HSE06 + spin-orbit coupling predicts that AgCu2SbS4 (#121) has an effective mass of holes m_h along the highest-mass direction of 0.68 m_0, a m_dh* of 0.58 m_0 and a hole effective density of states (Nv) at 300 K of 1.1e+19 per cm³.